First-principles data

According to r2SCAN+rVV10 with HSE06 band edges, fluorine substituting for selenium in monoclinic Ge2SeS [P2_1/m, monoclinic] (at the chemical potential limit most favorable to the defect) has a formation energy with Fermi level in mid gap of 1.21 eV.

According to r2SCAN+rVV10 with HSE06 band edges, Fe on Ga's site in GaAlSb2 [I-42d] (in the growth that favours it most) has a formation energy with Fermi level in mid gap of 1.16 eV.

At the r2SCAN with HSE06 band edges level, fluorine substituting for oxygen in rhombohedral Y6WO12 [R-3, rhombohedral] (Wyckoff site 18f, x = 0.03, y = 0.22, z = 0.4, optimal growth conditions for forming this defect) shows a formation energy with Fermi level in mid gap of -0.73 eV.

According to r2SCAN+rVV10 with HSE06 band edges, a selenium vacancy in tetragonal Ag2CdSiSe4 [I-42m, tetragonal] (at the chemical potential limit most favorable to the defect) has a formation energy with Fermi level in mid gap of 1.74 eV.

At the r2SCAN+rVV10 with HSE06 band edges level, a tin vacancy in monoclinic tritin tetraoxide [P2_1/c, monoclinic] (crystallographic site 4e at (0.33, 0.0, 0.71), synthesis conditions most favoring the defect) (remark: further charges may be stable) shows a formation energy with Fermi level in mid gap of 3.67 eV.

According to r2SCAN with HSE06 band edges, antimony substituting for germanium in monoclinic Cu2CdGeSe3S [Cm, monoclinic] (at the chemical potential limit most favorable to the defect) has a formation energy with Fermi level in mid gap of 1.05 eV.

At the r2SCAN with HSE06 band edges level, Cl on S's site in Mg6SeS5 [C2/m] (site 4g at 0 0.33 0, in the growth that favours it most) shows a formation energy with Fermi level in mid gap of -0.58 eV.

According to r2SCAN with HSE06 band edges, Ga on Be's site in zinc-blende BeSe [F-43m] (in the growth that favours it most) (remark: further charges may be stable) has a formation energy with Fermi level in mid gap of 0.74 eV.